First-principles data

With DFT (PBEsol), we obtain for Cu2MnZrS4 in Fmm2 a volume of the conventional unit cell (32 atoms) of 621.0 Å³.
With DFT-LDA, we obtain for LuZrF6 in #225 a volume of the conventional unit cell of 579.2 Å³ and a number of formula units Z of 4.